DFT results

DFT-r2SCAN run on La₂IrPt₃Al₄ (P4̄m2), recoil-free γ-ray resonance absorption by iridium-193 finished: chemical isomer shift of Ir relative to iridium metal = 0.31 mm/s
r²SCAN+rVV10 run on TlIn2UBr8 (P2/m) finished: magnetic moment per atom = 0.15 Bohr magnetons per atom
DFT-r2SCAN run on Ca₆AuN₃ (P2₁/m) finished: Fermi-level DOS including spin-orbit effects = 0.31 per eV per atom
DFT-r2SCAN run on CaY₂Ni₄In₂ (C2/m) finished: electric field gradient Vzz at In = 17.9 ×10²¹ V/m², η of the EFG at In = 0.05, magnitude of the In quadrupole coupling constant = 334 MHz, maximum indium nuclear quadrupole resonance (NQR) frequency = 55.7 MHz
SevenNet-0 (machine-learned potential) run on TiWS3Se (P3m1) (remark: doubtful: it includes the strain energy of another functional's geometry) finished: formation enthalpy = -0.97 eV atom⁻¹
DFT (LDA) run on FeI₄ (I4̄2m) finished: magnetic moment per atom = 0.80 Bohr magnetons per atom
DFT-r2SCAN run on Y2NiIrAl4 (Amm2) finished: elastic modulus c11 = 168 GPa, elastic modulus c12 = 91.1 GPa, elastic modulus c13 = 56.9 GPa, elastic modulus c22 = 188 GPa, elastic modulus c23 = 67.2 GPa, elastic modulus c33 = 139 GPa
DFT-r2SCAN run on YbZn₂P₂ (P3̄m1) finished: mean Bader atomic volume of ytterbium = 15.7 Å^3, mean Bader atomic volume of zinc = 13.6 Å^3, mean Bader atomic volume of phosphorus = 24.6 Å^3
DFT-r2SCAN run on Y₀.₉₃₃Ru₀.₀₆₇N (Fm3̄m), random substitutional alloy finished: mixing energy = 2.9 meV atom⁻¹, interaction parameter Ω = 0.092 eV per shared site, net spin magnetic moment per atom = 0.03 Bohr magnetons per atom, mass density = 6.04 g/cm^3, relative volume deviation from Vegard's law = -0.4 %
HSE06 with spin–orbit coupling run on CdZnGe₂As₄ (I4̄), mobile electrons finished: S at carrier concentration 1e+18 cm⁻³ and T = 900 K = -293 μV/K, S at carrier concentration 1e+19 cm⁻³ and T = 900 K = -158 μV/K, S at carrier concentration 1e+20 cm⁻³ and T = 900 K = -131 μV/K
DFT-r2SCAN run on Ta₄CN (C2/m) finished: Fermi-level DOS including spin-orbit effects = 0.39 per eV per atom, E_coh (SOC) = 7.91 eV atom⁻¹
r²SCAN+rVV10 with HSE06 band edges run on P63mc CdBr2(0001) [4H polytype] on R-3c Al2O3(0001) finished: valence-band offset (CdBr₂ minus Al₂O₃) = -0.79 eV, conduction-band offset (CdBr₂ minus Al₂O₃) = -5.10 eV
DFT-r2SCAN run on Er₆Co₂Ga (Immm) finished: Weiss constant θ without 4f-electron moments = 203 K
DFT-r2SCAN run on ScRh2Al (Fm-3m), (110) surface, ending in ScRh2Al over ScRh2Al finished: E_surf = 1.98 J/m²
Boltzmann equation in the hybrid HSE06, with Be's mass set to 200.6 run on HgBeTe2 (I-42d), temperature: 300, mass of: Be, mass: 200.6 finished: κC/(κP + κC) at T = 300 K (phonon BTE, HSE06, mass substitution on one element) = 3.00 %, four-phonon scattering fraction for heat-carrying phonons at 300 K (BTE, HSE06, one element's mass changed) = 20.0 %, phonon mean free path at 50% cumulative lattice thermal conductivity at 300 K (BTE, HSE06, one element's mass changed) = 143.8 nm, κ_lat(300 K) along the a axis from the BTE with HSE06 force constants and mass substitution on one element = 3.02 W/(m K), HSE06 phonon thermal conductivity in the b direction at 300 K from Boltzmann transport theory with one element's mass artificially altered = 3.02 W/(m K), HSE06 phonon thermal conductivity in the c direction at 300 K from the Boltzmann transport equation with the mass of one atomic species changed = 2.74 W/(m K)
DFT-HSE06 run on Ga2Sb (P63/mmc), +1.2% uniaxial strain along [0001] finished: calculated band gap = 0.00 eV
DFT-PBEsol run on Fe6ZrGe4 (R-3m), spins 120° order finished: magnetic moment per atom = 0.00 Bohr magnetons per atom
r²SCAN+rVV10 with HSE06 band edges run on ZnF₂(110) deposited on Ca₃GeO(001) finished: valence-band offset (ZnF₂ minus Ca₃GeO) = -6.25 eV, conduction-band offset (ZnF₂ minus Ca₃GeO) = -0.71 eV
DFT-r2SCAN run on cubic NbC finished: formation enthalpy = -0.64 eV atom⁻¹; vs experiment: formation enthalpy = -134.9 kJ/mol (298 K)
r²SCAN shifted to the HSE06 gap run on BaSbF₅ (Pbcm) finished: na(589 nm) = 1.60, b-axis refractive index at 589 nm = 1.60, nc(589 nm) = 1.64
r²SCAN+rVV10 with HSE06 band edges run on Fm-3m CaF2(111) on P41212 SiO2(101) finished: valence-band offset (CaF₂ minus SiO₂) = -0.843 eV, conduction-band offset (CaF₂ minus SiO₂) = 1.09 eV
r²SCAN+rVV10 run on La₂Si₂O₇(001) covered by Au(111) (remark: this method failed a lab check: work of separation) finished: interfacial work of separation = 0.650 J/m²
WC+SOC run on LaPt₂Sn (R3̄m) (remark: doubtful) finished: ⟨vF⟩ = 6.019 10⁵ m/s
r²SCAN+rVV10 with HSE06 band edges run on delta-GaSe (P6₃mc), Cl-on-Se substitution, at (0, 0, 0.36), Wyckoff 2a finished: number of unpaired electrons in the +1 charge state = 0.00, number of unpaired electrons in the 0 charge state = 1, number of unpaired electrons in the -1 charge state = 0.00
DFT-r2SCAN run on LaCo₂Ga₅ (Immm) finished: ρλ figure of merit along the worst transport axis = 23.9 ×10⁻¹⁶ Ω m²
DFT-HSE06 run on Ce₄CBr₄Cl (C2/m) finished: highest Ce on-site moment magnitude within atom-centered spheres = 1.01 Bohr magnetons
r²SCAN+rVV10 run on amorphous As24Se76 (remark: a learned potential made the glass; this method failed its lab check; its conductivities tend to be low) finished: harmonic Allen-Feldman heat conductivity at 300 K = 0.142 W/(m K), thermal diffusivity at 300 K = 0.108 mm²/s
DFT-r2SCAN run on Ba₃SrPd₄Te₄ (C2), +1.5% equibiaxial strain in (010) (remark: doubtful: the gap is so narrow that the bands may be inverted) finished: electron effective mass = 0.16 m_e
DFT-r2SCAN run on TlBa₂CuO₅ (Tl-1201) finished: interband contribution to ε2 at 0.5 eV = 15, interband contribution to ε2 at 0.75 eV = 7.6, interband contribution to ε2 at 1 eV = 4.4, interband contribution to ε2 at 1.25 eV = 2.1, interband contribution to ε2 at 1.5 eV = 2.2, interband contribution to ε2 at 2 eV = 2.5
DFT-r2SCAN run on LiGa(SeO₃)₂ (I4̄2d) finished: √⟨u_c²⟩ of O at 298 K = 0.097 Å, rms thermal displacement of O atoms normal to the c axis at 298 K = 0.109 Å
DFT-PBEsol run on PtIn₂ (Fm3̄m), +2.25% [110] uniaxial strain finished: lowest optical phonon frequency at Γ (imaginary shown as negative) = 131.8 cm⁻¹
r²SCAN+rVV10 run on AgCu₂TaTe₄ (I4̄2m), spin polarisation off finished: mean atomic volume = 28.1 Å³/atom